Calculated properties

crystal  symmetry  system  theory  Sommerfeld coefficient γ [mJ/(mol K²)]
monoclinic VTe2  -  -  PBEsol+DMFT  9.459
A15 Cr3Pt  Pm-3n  6 GPa  PBEsol+DMFT  22.408
Hf6CoGa2  P-62m  8 GPa  PBEsol+DMFT  25.758
PdS2  Pnnm  +2.4% biaxial strain parallel to (100)  PBEsol+DMFT  4.551
Li3Ru  P6_3/mmc  using the Mg3Ru cell parameters  PBEsol+DMFT  45.24
CuCo4NiGa2  R-3m  -  PBEsol+DMFT  83.44
BaRh3Sn2  P6/mmm  -1% biaxial strain parallel to (11-20)  PBEsol+DMFT  6.600
NiBiIn4  P4/mmm  -  PBEsol+DMFT  6.306